[DFT-r2SCAN] LaCu₂AlSi (#129): energy above hull (E_hull) = 4 meV atom⁻¹, cohesion energy = 4.55 eV/atom, density of states at the Fermi level = 0.41 per eV per atom, bare Sommerfeld coefficient = 4.85 mJ/(mol K²), theoretical density = 6.00 g/cm3
[DFT-r2SCAN] UMn₂Si₂ (#139): energy above hull (E_hull) = 0.0 meV atom⁻¹, cohesion energy = 4.73 eV/atom, density of states at the Fermi level = 0.38 per eV per atom, bare Sommerfeld coefficient = 4.50 mJ/(mol K²), theoretical density = 8.07 g/cm3, formation energy E_f calculated with spin–orbit coupling (SOC) = -0.483 eV/atom
[DFT-r2SCAN] Rb₃K₂TeO₆ (#12): energy above hull (E_hull) = 69 meV atom⁻¹, cohesion energy = 3.39 eV/atom, density of states at the Fermi level = 0.81 per eV per atom, bare Sommerfeld coefficient = 22.8 mJ/(mol K²), theoretical density = 4.14 g/cm3, formation energy E_f calculated with spin–orbit coupling (SOC) = -1.445 eV/atom
[DFT-r2SCAN] Ba₁₃Nb₁₄O₄₂ (#2): energy above hull (E_hull) = 0.0 meV atom⁻¹, cohesion energy = 6.54 eV/atom, density of states at the Fermi level = 0.24 per eV per atom, bare Sommerfeld coefficient = 38.6 mJ/(mol K²), theoretical density = 6.53 g/cm3
[DFT-r2SCAN] Y₅Cu₂Te (#140): energy above hull (E_hull) = 13 meV atom⁻¹, cohesion energy = 4.34 eV/atom, density of states at the Fermi level = 0.57 per eV per atom, bare Sommerfeld coefficient = 10.80 mJ/(mol K²), theoretical density = 5.71 g/cm3, formation energy E_f calculated with spin–orbit coupling (SOC) = -0.508 eV/atom
[DFT-r2SCAN] La₂HfCo₉ (#166): energy above hull (E_hull) = 149 meV atom⁻¹, cohesion energy = 4.69 eV/atom, density of states at the Fermi level = 0.93 per eV per atom, bare Sommerfeld coefficient = 26.2 mJ/(mol K²), theoretical density = 9.25 g/cm3, formation energy E_f calculated with spin–orbit coupling (SOC) = 0.038 eV/atom
[DFT-r2SCAN] Mg₇InGa₅ (#44): energy above hull (E_hull) = 106 meV atom⁻¹, cohesion energy = 2.26 eV/atom, density of states at the Fermi level = 0.36 per eV per atom, bare Sommerfeld coefficient = 11.2 mJ/(mol K²), theoretical density = 3.96 g/cm3
[DFT-r2SCAN] V₁₃Fe₂ (#2): energy above hull (E_hull) = 6 meV atom⁻¹, cohesion energy = 4.71 eV/atom, density of states at the Fermi level = 0.97 per eV per atom, bare Sommerfeld coefficient = 34.4 mJ/(mol K²), theoretical density = 6.68 g/cm3